Simulation summary

When GaTh (Pnma, orthorhombic) is calculated with DFT-r2SCAN, the unit cell volume (16 atoms) is 411.4 Å³.

We ran DFT-r2SCAN on MgGeAl2In2S8 (Cm) and found that its unit cell volume is 586.6 Å³ and its number of atoms in the cell is 28.

We ran DFT-r2SCAN on As3Sc4Se (Cmmm, orthorhombic) and found that its unit cell volume (16 atoms) is 327.4 Å³.

When LaCuGa (P63/mmc) is calculated with DFT-PBEsol, the unit cell volume is 127.5 Å³ and the number of atoms in the cell is 6.

We ran SCAN+rVV10 on MgGeS2 (P63mc) and found that its unit cell volume (Z = 2) is 178.8 Å³ and its volume per atom is 22.35 Å³.

When BCTi2 (Cmcm, orthorhombic) is calculated with DFT-r2SCAN, the unit cell volume (Z = 4) is 168.3 Å³ and the volume per atom is 10.52 Å³.

When AgHgLiSiTe4 (I-4, tetragonal) is calculated with DFT-HSE06, the unit cell volume is 495.8 Å³ and the number of atoms in the cell is 16.

When C4Si3Ti (Pmm2, orthorhombic) is calculated with DFT-PBEsol, the unit cell volume is 87.69 Å³ and the number of atoms in the cell is 8.

We ran DFT-r2SCAN on ordered Hf2.5Zr0.5C (C2, monoclinic) and found that its unit cell volume is 290.6 Å³ and its number of atoms in the cell is 16.

When MoSi5Sn6 (P3m1, trigonal) is calculated with DFT-r2SCAN, the unit cell volume is 334.1 Å³ and the number of formula units Z is 1.

We ran EAM (force field) on AuCuMg6 (P4/mmm, tetragonal) and found that its unit cell volume (8 atoms) is 161.6 Å³ and its volume per atom is 20.19 Å³.

When Ag2Au2La (I4/mmm, tetragonal) is calculated with WC, the unit cell volume (10 atoms) is 215.5 Å³ and the volume per atom is 21.55 Å³.